Calculated properties

formula & space group & case & theory & remark & result \\
\hline
columbite-type MgV2O6 & Pbcn & interstitial V, in the growth that favours it most & r2SCAN with HSE06 band edges & further charges may be stable & defect formation enthalpy with the Fermi energy at midgap -0.21 eV \\
MgIn₂P₂ & #194 & - & r2SCAN & - & u_rms,∥c(Mg, 298 K) 0.116 angstrom; rms displacement of Mg perpendicular to c at 298 K 0.130 angstrom; u_rms,∥c(In, 298 K) 0.103 angstrom; rms displacement of In perpendicular to c at 298 K 0.107 angstrom; u_rms,∥c(P, 298 K) 0.111 angstrom; rms displacement of P perpendicular to c at 298 K 0.101 angstrom \\
L21 MgNi₂Sb & - & substitutional silver on the nickel site (AgNi), 1 in 16 & PBEsol & - & density of states within about 0.4 eV of the Fermi energy 0.448 states/eV per atom \\
ZrCoNiSi₂ & #119 & - & r2SCAN & - & EFG tensor eigenvalue Vzz for Zr -0.65 ×10²¹ V/m²; EFG asymmetry parameter η at the Zr site 0.00; magnitude of e²qQ/h at the Zr site 2.77 MHz; highest NQR transition frequency for Zr 0.832 MHz; EFG tensor eigenvalue Vzz for Co -0.57 ×10²¹ V/m²; EFG asymmetry parameter η at the Co site 0.08 \\
C40 HfSn₂ & - & - & r2SCAN & - & average on-site force constant of Hf 127 N/m; average on-site force constant of Sn 112 N/m \\
BaCu₂CrS₄ & #23 & - & r2SCAN & - & antiferromagnetic-to-paramagnetic transition temperature 5.5 K; T_ord (mean field) 9.8 K; asymptotic Curie temperature -2.3 K; magnon bandwidth W 3.0 meV; maximum magnon velocity v_max 1.6 km s⁻¹; lowest magnon velocity 0.73 km s⁻¹ \\
AgZn2GaS4 & I-42m & bands: hse06, direction: fastest, kelvin: 300, field: 100, length: 50, mass: 0.21, screening: 0.065 & ensemble Monte Carlo (on r2SCAN's valleys corrected by HSE06, with an input set by hand) & with an input chosen by hand & maximum electron drift velocity 1.71 10⁷ cm/s; field E at which electron vd reaches 90% of v_max 65 kV/cm; electron peak-velocity field 85 kV/cm; (v_peak − vd(2E_peak))/v_peak for electrons 33 %; drift velocity of electrons in an electric field of 100 kV/cm 1.66 10⁷ cm/s; average energy per electron in an electric field of 100 kV/cm 0.532 eV \\
bilayer with MoTe₂ on top of GaTe & - & - & r2SCAN+rVV10 & - & interlayer binding energy 14.0 meV Å⁻²; interlayer distance d 3.90 angstrom; interfacial dipole 0.0124 eV \\